DFT results

CdAlPSe in R3m by r2SCAN => shear modulus 31 GPa, Young's modulus 80 GPa
Sr8BiSb3I4 in R-3m by r²SCAN+rVV10 => quadrupole coupling size (Sb) 79.7 MHz, highest NQR line (Sb) 23.9 MHz
Cu2CdSi0.125Ge0.875S4 in Pmn21, random alloy by r2SCAN => mean nearest neighbour distances (Si–S) 2.15 Å, mean nearest neighbour distances (Ge–S) 2.25 Å
CuGaOS in P21/c, (001) surface, 8.8 Å film by HSE06 => surface electron affinity 3.49 eV
CdB2O4 in I4/m by LDA => hole mass (harmonic mean over directions) 1.574 m_e
NaTl2AlF6 in R-3m by r²SCAN shifted to the HSE06 gap => onset of direct absorption at 1 per μm 6.02 eV, calculated onset above band gap 0.06 eV, onset of direct absorption at 10 per μm 6.05 eV, direct absorption at 589 nm 0.00 per μm, efficiency of an ideal solar cell 0.5 μm thick by direct absorption 0.0 %
TiF4 in I4/mmm, nonmagnetic calculation by r²SCAN+U+rVV10 => volume 11.8 Å³/atom
KNaSe in Pnma, mobile electrons by HSE06 + SOC => Seebeck coefficient at 900 K (doping 1e+18 per cm³) -462 μV/K, Seebeck coefficient at 900 K (doping 1e+19 per cm³) -268 μV/K, Seebeck coefficient at 900 K (doping 1e+20 per cm³) -104 μV/K